DFT results

* intermetallic HfTaFe4 (space group P-3m1): r²SCAN unit cell volume (12 atoms) 167.3 Å³
* copper(I) hexafluorophosphate (CuPF6) (space group R-3): r2SCAN+rVV10 unit-cell volume (hexagonal axes, 24 atoms) 267.4 Å³
* In4GaPSb4 (space group R3m): HISS unit cell volume (hexagonal axes) 943.7 Å³, number of formula units Z 3, volume per atom 31.46 Å³
* Mn4Co4Ni4GeSi3 (space group Cmmm): r²SCAN volume of the conventional unit cell 364.8 Å³, number of atoms in the cell 32
* nickel molybdate (NiMoO4) (space group P2_1/c): r2SCAN+U conventional cell volume 305.0 Å³, number of atoms in the cell 24
* lead zinc tin telluride PbZnSnTe3 (space group Imm2): GGA-PBEsol cell volume (12 atoms) 347.6 Å³, volume per atom 28.97 Å³
* cadmium oxide (CdO) (space group Fm-3m): DFT-LDA unit cell volume (Z = 4) 100.9 Å³, volume per atom 12.62 Å³
* Y5Pd4Si6 (space group Immm): r²SCAN cell volume V 564.3 Å³, number of atoms in the cell 30
* zirconium gold germanide ZrAuGe (space group P-6m2): r2SCAN+SOC cell volume V (6 atoms) 109.6 Å³
* Ge2BiSbTe5 (space group Cm): MACE-MPA-0 (machine-learned potential) unit-cell volume 596.7 Å³, number of formula units Z 2, volume per atom 33.15 Å³
* In3Ga3Al4Sb10 (space group Pm): PET-OMAD-S (machine-learned potential) cell volume 609.8 Å³, number of formula units Z 1
* NaH2N (space group Pmmn): GGA-PBEsol cell volume (8 atoms) 75.00 Å³, volume per atom 9.376 Å³